cubic sodium metaantimonate (NaSbO$_3$) (Fd$\bar{3}$m) | PBEsol | cell volume V: 1089 Å³ | number of formula units Z: 16 | volume per atom: 13.61 Å³
YAgAl2 (R-3m) | r2SCAN | cell volume V (hexagonal axes, 36 atoms): 701.6 Å³
hexagonal Mn3 Re2 Si1 (P6$_3$/mmc) | r2SCAN | cell volume V: 149.0 Å³ | number of formula units Z: 2
orthorhombic Al2 Ba1 Se2 Te2 (Cccm) | PET-OMAD-S (machine-learned potential) | cell volume V (Z = 4): 881.2 Å³